HfZrCB (P4/mmm); PET-OMAD-S (machine-learned potential); G_VRH 118.0 GPa; Young's modulus (Voigt–Reuss–Hill average) 292.5 GPa; elastic constant C11 328.7 GPa; elastic constant C12 155.0 GPa; elastic constant C13 71.61 GPa; elastic constant C33 431.4 GPa
BaCaMg17 (R3m); DFT (r2SCAN); free-carrier plasma frequency 3.53 eV; root-mean-square Fermi velocity 4.92 ×10⁵ m/s; ρ0λ product 20.9 ×10⁻¹⁶ Ω m²; min. plasma freq. 3.47 eV; ħω_p (max) 3.64 eV; resistivity–mean free path product along the best axis 19.6 ×10⁻¹⁶ Ω m²
ordered Mg0.5Hg0.5F3 (R-3); DFT (r2SCAN); conduction-band density-of-states effective mass 13 m_0; effective density of states for electrons at room temperature 1.2e+21 cm^-3; splitting between the lowest CB and the next like-spin CB 0.01 eV; exchange splitting between the conduction band minima of the two spin channels 4.46 eV; valence-band hole effective mass 16 m_0; hole DOS effective mass 14 m_0
BeCd5S2Te4 (P3m1); PET-OMat-S (machine-learned potential); formation energy from the elements -0.47 eV atom⁻¹